Compound & Space group & Case & Functional & Remark & Result & experiment \\
\hline
UZnGa & P63/mmc & - & DFT (PBEsol) & - & net magnetic moment 0.76 μB/atom & - \\
Ta7Ru6B8 & P6/m & - & DFT (r2SCAN) & metallic, and in good metals electrons carry most of the heat & bulk over shear modulus 1.83; longitudinal sound speed 6.34 km/s; transverse sound speed 3.56 km/s; mean sound speed 3.97 km/s; Debye temperature 521 K; minimum lattice thermal conductivity 1.5 W/(m K) & - \\
Nb2PtSn & P4/mmm & - & DFT (r2SCAN) & - & absorption of a small sphere in water (400 to 700 nm) 17 μm²/μm³; absorption of a small sphere in water (700 to 1350 nm) 4.3 μm²/μm³ & - \\
příbramite (copper antimony diselenide) & Pnma & - & hybrid DFT (HSE06) & - & calculated band gap 0.88 eV & optical gap 1.05 eV (orthorhombic, single crystal, solvothermally grown) \\
orthorhombic SrCuO2 & - & Cu 2p core electrons, reference: copper, in space group 225 & DFT (r2SCAN) & Divalent Cu's line probably comes out about 2 eV too low, so even the shift's sign may be wrong & initial state part of the shift 0.05 eV & - \\
ordered Cd0.8Zn0.2O & I4 & - & DFT (r2SCAN) & - & mean Bader charge (Cd) 1.25 e; mean Bader charge (Zn) 1.31 e; mean Bader charge (O) -1.26 e & - \\
Pu2H3Cl & P-3m1 & - & hybrid DFT (HSE06) & - & calculated band gap 1.07 eV & - \\
BaRhCuZn & R3m & - & DFT (r2SCAN) & - & resistivity times mean free path along worst axis 33.9 ×10⁻¹⁶ Ω m² & - \\
K2Mg2Si2O7 & P-31m & - & DFT (r2SCAN) & - & electron mass (in the ab plane) 0.42 m_e; electron mass (along c) 0.44 m_e & - \\
AuSn2Te & R-3m & - & r2SCAN+rVV10 & - & absorption of a small sphere in water (400 to 700 nm) 9.6 μm²/μm³; absorption of a small sphere in water (700 to 1350 nm) 2.3 μm²/μm³ & - \\
ErRh4B4 & I41/acd & - & DFT (r2SCAN) & - & states at the Fermi level 0.52 per eV per atom & - \\
TaRuCo & P63/mmc & -1.5% uniaxial strain along [0001] & DFT (r2SCAN) & - & density of states within about 0.2 eV of the Fermi level 0.593 states/eV per atom; energy relative to the unstrained cell 3.945 meV/atom; uniaxial stress, positive in tension -6.250 GPa & - \\
Cs2Ag2UTe4 & C2/m & - & r2SCAN+rVV10 & - & electron mass (along a) 1.6 m_e; electron mass (along b) 3.9 m_e; electron mass (normal to the ab plane) 11 m_e & - \\
GeSb2Te4 & Pbam & - & r2SCAN+rVV10 & - & electron mass (along b) 0.21 m_e; electron mass (along c) 0.38 m_e; electron mass (along a) 0.42 m_e & - \\
silver aluminium diselenide (AgAlSe2) & P-4m2 & -0.75% biaxial strain in the (001) plane & DFT (PBEsol) & - & lowest optical phonon at the zone centre (negative if imaginary) 44.96 cm⁻¹; mean lattice thermal conductivity at 300 K 1.602 W/(m K); lattice thermal conductivity across the c axis at 300 K 1.858 W/(m K); lattice thermal conductivity along the c axis at 300 K 1.090 W/(m K); mean lattice thermal conductivity at 300 K with a single isotope of each element 1.609 W/(m K) & - \\
RbMgP3O6 & R3 & - & DFT (r2SCAN) & - & volume 16.2 Å³/atom & - \\